{"compound": "NiAs-type TiTe", "system": "at 4.5 GPa", "method": "PBEsol+DMFT", "maximum long-time d-shell magnetic moment in the paramagnetic phase [Bohr magnetons]": 0.270, "maximum equal-time d-shell moment [Bohr magnetons]": 1.740, "ratio of the quasiparticle effective mass to the band mass": 1.351}
{"compound": "CuRuCa₂O₆", "space_group": "R3", "method": "PBEsol+DMFT", "maximum long-time d-shell magnetic moment in the paramagnetic phase [Bohr magnetons]": 1.395, "maximum equal-time d-shell moment [Bohr magnetons]": 2.129, "ratio of the quasiparticle effective mass to the band mass": 2.619}
{"compound": "AgTi", "space_group": "Pm3̄m", "method": "PBEsol+DMFT", "maximum long-time d-shell magnetic moment in the paramagnetic phase [Bohr magnetons]": 0.782, "maximum equal-time d-shell moment [Bohr magnetons]": 1.819, "ratio of the quasiparticle effective mass to the band mass": 1.786}
{"compound": "MgSc2TiO", "space_group": "P4/mmm", "system": "on the lattice of MgSc2ZrO", "method": "PBEsol+DMFT", "maximum long-time d-shell magnetic moment in the paramagnetic phase [Bohr magnetons]": 0.740, "maximum equal-time d-shell moment [Bohr magnetons]": 1.847, "ratio of the quasiparticle effective mass to the band mass": 1.528}